{"compound": "sodium tetrahydridogallate", "space_group": "F-43m, #216", "method": "HSE06", "unit-cell volume [Å³]": 334.9, "number of formula units Z": 4, "volume per atom [Å³]": 13.95}